Simulation summary

Task: estimate the r2SCAN+U result for Rb2LiUCl6 [No. 225].
Answer: CBM effective mass 4.30 m_0

Task: estimate the r2SCAN result for K6O2Se [No. 162].
Answer: CBM effective mass 0.39 m_0

Task: estimate the PBEsol result for Zn2HgSe2Te [No. 8] (remark: doubtful: the gap is so narrow that the bands may be inverted).
Answer: CBM effective mass 0.03 m_0

Task: estimate the r2SCAN result for Ba2FeN2 [No. 12].
Answer: CBM effective mass 0.60 m_0

Q: What does r2SCAN give for Ge [P43212]?
A: The CBM effective mass is 0.10 m_0.
Experimentally, Ge (Fd-3m) has an electron mass of 1.64 m_e (heavy electrons (larger of two masses)).

Task: estimate the r2SCAN+U result for Zn2Cr3O8 [P63mc].
Answer: CBM effective mass 4.60 m_0

Q: What does r2SCAN give for Cu3Mg2SbO6 [No. 167]?
A: The CBM effective mass is 0.68 m_0.

Q: What does r2SCAN give for KNa2TlBrCl3 [Pm]?
A: The CBM effective mass is 0.75 m_0.

Task: estimate the r2SCAN result for PbHgSe2 [No. 26].
Answer: CBM effective mass 0.47 m_0

Task: estimate the r2SCAN+rVV10 result for Cs2HgH2Br6 [No. 12].
Answer: CBM effective mass 0.50 m_0

Q: What does r2SCAN+rVV10 give for KAu3S2 [P-3m1]?
A: The CBM effective mass is 0.43 m_0.

Q: What does PBEsol give for CdZn4Se3Te2 [No. 8] (under biaxial strain of +1.6% in the (001) plane, other dimensions fixed)?
A: The CBM effective mass is 0.07 m_0.